First-principles data

CrPd7Cu4 [C2/m] by DFT-r2SCAN -> E_above_hull 58 meV/atom, atomization energy per atom 4.06 eV/atom, electronic density of states at the Fermi level N(EF) 0.57 per eV per atom, bare Sommerfeld coefficient 16.2 mJ/(mol K²), mass density 10.52 g/cc
ZrFe2Zn20 [Fd-3m] by DFT-r2SCAN -> E_above_hull 0.0 meV/atom, atomization energy per atom 2.05 eV/atom, electronic density of states at the Fermi level N(EF) 0.28 per eV per atom, bare Sommerfeld coefficient 15.2 mJ/(mol K²), mass density 7.66 g/cc
PdGaSi [F-43m] by DFT-r2SCAN -> E_above_hull 122 meV/atom, atomization energy per atom 4.18 eV/atom, electronic density of states at the Fermi level N(EF) 0.28 per eV per atom, bare Sommerfeld coefficient 2.01 mJ/(mol K²), mass density 6.83 g/cc
HfV4Mn5 [P4/mmm] by DFT-r2SCAN -> E_above_hull 28 meV/atom, atomization energy per atom 4.30 eV/atom, electronic density of states at the Fermi level N(EF) 0.64 per eV per atom, bare Sommerfeld coefficient 15.1 mJ/(mol K²), mass density 7.65 g/cc, energy of formation including the spin-orbit interaction -0.187 eV/atom
SbAs3 [R-3m] by r2SCAN+rVV10 -> E_above_hull 15 meV/atom, atomization energy per atom 2.98 eV/atom, electronic density of states at the Fermi level N(EF) 0.12 per eV per atom, bare Sommerfeld coefficient 1.12 mJ/(mol K²), mass density 5.86 g/cc, energy of formation including the spin-orbit interaction 0.010 eV/atom
W6MoCr [Cmmm] by DFT-r2SCAN -> E_above_hull 72 meV/atom, atomization energy per atom 7.05 eV/atom, electronic density of states at the Fermi level N(EF) 0.41 per eV per atom, bare Sommerfeld coefficient 7.68 mJ/(mol K²), mass density 16.87 g/cc
AgCu2TeSe4 [I-42m] by r2SCAN+rVV10 -> E_above_hull 92 meV/atom, atomization energy per atom 3.13 eV/atom, electronic density of states at the Fermi level N(EF) 0.63 per eV per atom, bare Sommerfeld coefficient 11.84 mJ/(mol K²), mass density 5.79 g/cc, energy of formation including the spin-orbit interaction -0.036 eV/atom
MnPd3Sn [C2/c] by DFT-r2SCAN -> E_above_hull 31 meV/atom, atomization energy per atom 4.26 eV/atom, electronic density of states at the Fermi level N(EF) 0.35 per eV per atom, bare Sommerfeld coefficient 4.15 mJ/(mol K²), mass density 10.23 g/cc, energy of formation including the spin-orbit interaction -0.498 eV/atom
NaPbCu2Cl6 [P1] by r2SCAN+rVV10 -> E_above_hull 39 meV/atom, atomization energy per atom 3.24 eV/atom, electronic density of states at the Fermi level N(EF) 0.14 per eV per atom, bare Sommerfeld coefficient 3.2 mJ/(mol K²), mass density 4.27 g/cc, energy of formation including the spin-orbit interaction -1.173 eV/atom
WFe2Ni [P4/mmm] by DFT-r2SCAN -> E_above_hull 254 meV/atom, atomization energy per atom 5.29 eV/atom, electronic density of states at the Fermi level N(EF) 0.49 per eV per atom, bare Sommerfeld coefficient 4.60 mJ/(mol K²), mass density 12.4 g/cc, energy of formation including the spin-orbit interaction 0.199 eV/atom
Zr6TiBi2 [P-62m] by DFT-r2SCAN -> E_above_hull 0.0 meV/atom, atomization energy per atom 5.11 eV/atom, electronic density of states at the Fermi level N(EF) 0.51 per eV per atom, bare Sommerfeld coefficient 10.89 mJ/(mol K²), mass density 8.05 g/cc, energy of formation including the spin-orbit interaction -0.269 eV/atom
ScCu2Zn2Ga2 [C2/m] by DFT-r2SCAN -> E_above_hull 101 meV/atom, atomization energy per atom 3.17 eV/atom, electronic density of states at the Fermi level N(EF) 0.27 per eV per atom, bare Sommerfeld coefficient 4.48 mJ/(mol K²), mass density 6.95 g/cc
Cs3KCa2F9 [P-3m1] by DFT-r2SCAN -> E_above_hull 60 meV/atom, atomization energy per atom 4.23 eV/atom, electronic density of states at the Fermi level N(EF) 0.99 per eV per atom, bare Sommerfeld coefficient 35.1 mJ/(mol K²), mass density 3.77 g/cc
FeHf8Te6 [Pmmn] by DFT-r2SCAN -> E_above_hull 24 meV/atom, atomization energy per atom 5.29 eV/atom, electronic density of states at the Fermi level N(EF) 0.50 per eV per atom, bare Sommerfeld coefficient 17.5 mJ/(mol K²), mass density 9.95 g/cc, energy of formation including the spin-orbit interaction -0.671 eV/atom
Pd3CrO6 [Cmmm] by DFT-r2SCAN -> E_above_hull 132 meV/atom, atomization energy per atom 4.18 eV/atom, electronic density of states at the Fermi level N(EF) 0.08 per eV per atom, bare Sommerfeld coefficient 1.8 mJ/(mol K²), mass density 7.04 g/cc
WNi2Zn [P4/mmm] by DFT-r2SCAN -> E_above_hull 58 meV/atom, atomization energy per atom 4.78 eV/atom, electronic density of states at the Fermi level N(EF) 0.62 per eV per atom, bare Sommerfeld coefficient 5.84 mJ/(mol K²), mass density 12.35 g/cc, energy of formation including the spin-orbit interaction -0.086 eV/atom
Mg2ZrIr2 [Cmmm] by DFT-r2SCAN -> E_above_hull 103 meV/atom, atomization energy per atom 5.25 eV/atom, electronic density of states at the Fermi level N(EF) 0.30 per eV per atom, bare Sommerfeld coefficient 3.60 mJ/(mol K²), mass density 9.35 g/cc, energy of formation including the spin-orbit interaction -0.562 eV/atom
TiCoRhSn [F-43m] by DFT-r2SCAN -> E_above_hull 4 meV/atom, atomization energy per atom 5.10 eV/atom, electronic density of states at the Fermi level N(EF) 0.18 per eV per atom, bare Sommerfeld coefficient 1.68 mJ/(mol K²), mass density 9.08 g/cc, energy of formation including the spin-orbit interaction -0.572 eV/atom
Ba2LaPd9 [R-3m] by DFT-r2SCAN -> E_above_hull 19 meV/atom, atomization energy per atom 4.34 eV/atom, electronic density of states at the Fermi level N(EF) 0.45 per eV per atom, bare Sommerfeld coefficient 12.8 mJ/(mol K²), mass density 9.52 g/cc
BaMg2Au3 [Cmcm] by DFT-r2SCAN -> E_above_hull 23 meV/atom, atomization energy per atom 3.29 eV/atom, electronic density of states at the Fermi level N(EF) 0.43 per eV per atom, bare Sommerfeld coefficient 6.00 mJ/(mol K²), mass density 8.94 g/cc, energy of formation including the spin-orbit interaction -0.669 eV/atom
CrRh2Au [P4/mmm] by DFT-r2SCAN -> E_above_hull 82 meV/atom, atomization energy per atom 4.50 eV/atom, electronic density of states at the Fermi level N(EF) 0.80 per eV per atom, bare Sommerfeld coefficient 7.52 mJ/(mol K²), mass density 13.02 g/cc, energy of formation including the spin-orbit interaction -0.060 eV/atom
Nb2Rh2Pd [C2/m] by DFT-r2SCAN -> E_above_hull 77 meV/atom, atomization energy per atom 5.97 eV/atom, electronic density of states at the Fermi level N(EF) 0.81 per eV per atom, bare Sommerfeld coefficient 9.50 mJ/(mol K²), mass density 10.64 g/cc
TiNiRhIn [F-43m] by DFT-r2SCAN -> E_above_hull 67 meV/atom, atomization energy per atom 4.82 eV/atom, electronic density of states at the Fermi level N(EF) 0.34 per eV per atom, bare Sommerfeld coefficient 3.20 mJ/(mol K²), mass density 9.05 g/cc
WPt2Au [P4/mmm] by DFT-r2SCAN -> E_above_hull 49 meV/atom, atomization energy per atom 5.90 eV/atom, electronic density of states at the Fermi level N(EF) 0.48 per eV per atom, bare Sommerfeld coefficient 4.56 mJ/(mol K²), mass density 20.14 g/cc, energy of formation including the spin-orbit interaction -0.193 eV/atom
Ba3Al4 [Immm] by DFT-r2SCAN -> E_above_hull 78 meV/atom, atomization energy per atom 3.14 eV/atom, electronic density of states at the Fermi level N(EF) 0.74 per eV per atom, bare Sommerfeld coefficient 12.25 mJ/(mol K²), mass density 3.46 g/cc
Sr5Ag2Au [I4/mcm] by DFT-r2SCAN -> E_above_hull 27 meV/atom, atomization energy per atom 2.61 eV/atom, electronic density of states at the Fermi level N(EF) 0.57 per eV per atom, bare Sommerfeld coefficient 10.80 mJ/(mol K²), mass density 5.09 g/cc, energy of formation including the spin-orbit interaction -0.345 eV/atom
TcAl6 [Cmcm] by DFT-r2SCAN -> E_above_hull 14 meV/atom, atomization energy per atom 4.25 eV/atom, electronic density of states at the Fermi level N(EF) 0.22 per eV per atom, bare Sommerfeld coefficient 3.57 mJ/(mol K²), mass density 3.88 g/cc; vs experiment: density = 3.83 g/cm³ (X-ray)
TiWB2 [Pmc2_1] by DFT-r2SCAN -> E_above_hull 17 meV/atom, atomization energy per atom 7.08 eV/atom, electronic density of states at the Fermi level N(EF) 0.16 per eV per atom, bare Sommerfeld coefficient 1.52 mJ/(mol K²), mass density 10.25 g/cc, energy of formation including the spin-orbit interaction -0.807 eV/atom
Y2RhPt [Pmc21] by DFT-r2SCAN -> E_above_hull 24 meV/atom, atomization energy per atom 5.93 eV/atom, electronic density of states at the Fermi level N(EF) 0.49 per eV per atom, bare Sommerfeld coefficient 4.60 mJ/(mol K²), mass density 9.15 g/cc, energy of formation including the spin-orbit interaction -1.069 eV/atom
Ba8Ca3Nb5O24 [I4/mmm] by DFT-r2SCAN -> E_above_hull 36 meV/atom, atomization energy per atom 6.24 eV/atom, electronic density of states at the Fermi level N(EF) 0.24 per eV per atom, bare Sommerfeld coefficient 23.2 mJ/(mol K²), mass density 5.74 g/cc
Mg4PdAl [I422] by DFT-r2SCAN -> E_above_hull 37 meV/atom, atomization energy per atom 2.73 eV/atom, electronic density of states at the Fermi level N(EF) 0.29 per eV per atom, bare Sommerfeld coefficient 4.14 mJ/(mol K²), mass density 3.27 g/cc
CsYbAlSe3 [Cmcm] by r2SCAN+rVV10 -> E_above_hull 63 meV/atom, atomization energy per atom 4.11 eV/atom, electronic density of states at the Fermi level N(EF) 0.26 per eV per atom, bare Sommerfeld coefficient 3.72 mJ/(mol K²), mass density 5.20 g/cc, energy of formation including the spin-orbit interaction -1.617 eV/atom